{"compound": "CaCo2Sn2", "space_group": "I4/mmm", "system": "(100) surface, 8.3 Å film", "method": "PBEsol+DMFT", "linear specific heat coefficient γ [mJ/(mol K²)]": 61.30}
{"compound": "Ca2Rh3Zn", "space_group": "R-3m", "method": "PBEsol+DMFT", "linear specific heat coefficient γ [mJ/(mol K²)]": 9.378}
{"compound": "LiCuIn2Te4", "space_group": "I-42m", "system": "element: Cu", "method": "r2SCAN+rVV10, harmonic", "ω_upper/ω_lower of the lowest phonon gap (r2SCAN, 1 if none)": 1.08, "r2SCAN-calculated energy of zero-point motion [meV per atom]": 25.6, "S_vib(298 K, r2SCAN) [J/(mol K)]": 332.8, "copper phonon band centre ω_av (r2SCAN) [1/cm]": 122, "copper mean force constant ⟨F⟩ calculated with r2SCAN [N/m]": 65, "r2SCAN rms vibrational amplitude of Cu per Cartesian direction at 0 K [Å]": 0.0546}
{"compound": "Ruddlesden-Popper K3Zn2F7", "method": "r2SCAN", "vibrational entropy S_vib at T = 50 K [J/(mol K)]": 28, "vibrational entropy S_vib at T = 100 K [J/(mol K)]": 107, "vibrational entropy S_vib at T = 200 K [J/(mol K)]": 251, "vibrational entropy S_vib at T = 298 K [J/(mol K)]": 354, "vibrational entropy S_vib at T = 600 K [J/(mol K)]": 552, "vibrational entropy S_vib at T = 1000 K [J/(mol K)]": 703}
{"compound": "Ce4NiOS6", "space_group": "P63mc", "method": "r2SCAN", "E_hull [meV per atom]": 30, "E_coh per atom [eV per atom]": 5.71, "Fermi-level density of states [per eV per atom]": 0.44, "band-structure Sommerfeld coefficient γ_band [mJ/(mol K²)]": 12.4, "calculated density [g cm⁻³]": 5.49}
{"compound": "orthorhombic VIr", "method": "PBEsol+DMFT", "linear specific heat coefficient γ [mJ/(mol K²)]": 4.638}
{"compound": "MgIn5Sn2", "space_group": "Pbam", "method": "r2SCAN", "E_coh per atom [eV per atom]": 2.50, "Fermi-level density of states [per eV per atom]": 0.46, "band-structure Sommerfeld coefficient γ_band [mJ/(mol K²)]": 8.64, "calculated density [g cm⁻³]": 6.77, "formation energy per atom including spin-orbit coupling [eV per atom]": 0.027}
{"compound": "Ta17Zn5", "space_group": "P2/m", "method": "r2SCAN, harmonic, at constant volume", "harmonic phonon specific heat C_ph at 298 K using the r2SCAN functional [J/(mol K)]": 530}
{"compound": "ScZr2Al3", "space_group": "Imma", "method": "r2SCAN", "E_hull [meV per atom]": 51, "E_coh per atom [eV per atom]": 4.83, "Fermi-level density of states [per eV per atom]": 0.72, "band-structure Sommerfeld coefficient γ_band [mJ/(mol K²)]": 10.20, "calculated density [g cm⁻³]": 4.44}
{"compound": "TiCr2B4", "space_group": "Immm", "method": "r2SCAN", "E_hull [meV per atom]": 55, "E_coh per atom [eV per atom]": 5.87, "Fermi-level density of states [per eV per atom]": 0.50, "band-structure Sommerfeld coefficient γ_band [mJ/(mol K²)]": 8.19, "calculated density [g cm⁻³]": 5.43}
{"compound": "ScMoO2", "space_group": "R-3m", "method": "PBEsol+DMFT", "linear specific heat coefficient γ [mJ/(mol K²)]": 6.048}
{"compound": "Ti5Pd4Pt", "space_group": "P4/mmm", "method": "r2SCAN", "E_hull [meV per atom]": 32, "E_coh per atom [eV per atom]": 5.19, "Fermi-level density of states [per eV per atom]": 0.76, "band-structure Sommerfeld coefficient γ_band [mJ/(mol K²)]": 17.8, "calculated density [g cm⁻³]": 9.26, "formation energy per atom including spin-orbit coupling [eV per atom]": -0.633}
{"compound": "Ti3NiIr2Ga2Al", "space_group": "Amm2", "method": "r2SCAN", "E_hull [meV per atom]": 5, "E_coh per atom [eV per atom]": 5.52, "Fermi-level density of states [per eV per atom]": 0.17, "band-structure Sommerfeld coefficient γ_band [mJ/(mol K²)]": 3.69, "calculated density [g cm⁻³]": 9.53, "formation energy per atom including spin-orbit coupling [eV per atom]": -0.822}
{"compound": "SrIr3Zn2", "space_group": "P6/mmm", "method": "r2SCAN", "E_hull [meV per atom]": 31, "E_coh per atom [eV per atom]": 4.66, "Fermi-level density of states [per eV per atom]": 0.87, "band-structure Sommerfeld coefficient γ_band [mJ/(mol K²)]": 12.36, "calculated density [g cm⁻³]": 12.6, "formation energy per atom including spin-orbit coupling [eV per atom]": -0.320}
{"compound": "Hf3Co2Si3", "space_group": "Cmcm", "method": "PBEsol+DMFT at 600 K with a fixed double counting", "share of the density of states projected onto magnetic ions at the poorer gap edge in dynamical mean-field theory (0 if there is no gap or a wide band sets it) [%]": 0.00, "electronic heat capacity coefficient by DMFT [mJ/(mol K²)]": 22.4}
{"compound": "Sr2YZn4Si4", "space_group": "Immm", "method": "r2SCAN", "E_hull [meV per atom]": 20, "E_coh per atom [eV per atom]": 3.42, "Fermi-level density of states [per eV per atom]": 0.35, "band-structure Sommerfeld coefficient γ_band [mJ/(mol K²)]": 9.1, "calculated density [g cm⁻³]": 4.76}
{"compound": "Mg3Ga4Ge2", "space_group": "P-62m", "method": "r2SCAN", "E_hull [meV per atom]": 100, "E_coh per atom [eV per atom]": 2.77, "Fermi-level density of states [per eV per atom]": 0.33, "band-structure Sommerfeld coefficient γ_band [mJ/(mol K²)]": 7.11, "calculated density [g cm⁻³]": 4.92}
{"compound": "Y6Mg2C", "space_group": "C2/m", "method": "r2SCAN", "E_hull [meV per atom]": 8, "E_coh per atom [eV per atom]": 4.16, "Fermi-level density of states [per eV per atom]": 0.43, "band-structure Sommerfeld coefficient γ_band [mJ/(mol K²)]": 9.09, "calculated density [g cm⁻³]": 3.95}
{"compound": "K8Tl11", "space_group": "R-3c", "method": "r2SCAN", "E_hull [meV per atom]": 0.0, "E_coh per atom [eV per atom]": 1.76, "Fermi-level density of states [per eV per atom]": 0.32, "band-structure Sommerfeld coefficient γ_band [mJ/(mol K²)]": 14.2, "calculated density [g cm⁻³]": 5.67, "formation energy per atom including spin-orbit coupling [eV per atom]": -0.237}
{"compound": "MnCu5Al6", "space_group": "Immm", "method": "r2SCAN", "E_hull [meV per atom]": 33, "E_coh per atom [eV per atom]": 3.91, "Fermi-level density of states [per eV per atom]": 0.22, "band-structure Sommerfeld coefficient γ_band [mJ/(mol K²)]": 6.1, "calculated density [g cm⁻³]": 5.72}
{"compound": "BaMg4Zn", "space_group": "Pmma", "method": "r2SCAN", "E_hull [meV per atom]": 19, "E_coh per atom [eV per atom]": 1.83, "Fermi-level density of states [per eV per atom]": 0.50, "band-structure Sommerfeld coefficient γ_band [mJ/(mol K²)]": 7.08, "calculated density [g cm⁻³]": 3.05}
{"compound": "Ag2SiP2", "space_group": "I-42d", "method": "r2SCAN", "isochoric molar heat capacity at 50 K [J/(mol K)]": 41.0, "isochoric molar heat capacity at 100 K [J/(mol K)]": 68.0, "isochoric molar heat capacity at 200 K [J/(mol K)]": 97.5, "isochoric molar heat capacity at 298 K [J/(mol K)]": 110.0, "isochoric molar heat capacity at 600 K [J/(mol K)]": 120.5, "isochoric molar heat capacity at 1000 K [J/(mol K)]": 123.0}
{"compound": "La2NiIr3P4", "space_group": "P-4m2", "method": "r2SCAN", "E_hull [meV per atom]": 41, "E_coh per atom [eV per atom]": 5.84, "Fermi-level density of states [per eV per atom]": 0.48, "band-structure Sommerfeld coefficient γ_band [mJ/(mol K²)]": 11.2, "calculated density [g cm⁻³]": 10.2, "formation energy per atom including spin-orbit coupling [eV per atom]": -1.092}
{"compound": "La2Ni2Ga", "space_group": "P4/mbm", "system": "(100) surface, 3.6 Å film", "method": "PBEsol+DMFT", "linear specific heat coefficient γ [mJ/(mol K²)]": 9.825}